When Ba4Pt9In13 (#187) is calculated with DFT-r2SCAN, the density of states at the Fermi level with spin-orbit coupling is 0.44 per eV per atom.